DFT results

Calculations on MgZr3N4 (Pm-3m, No. 221) with r²SCAN, for its lowest face yield a surface energy γ of 1.51 J m⁻² and a work function Φ of 2.23 eV. With r²SCAN, for its lowest face, we obtain for SnP (I4mm) a surface energy γ of 0.35 J m⁻² and a work function Φ of 4.54 eV.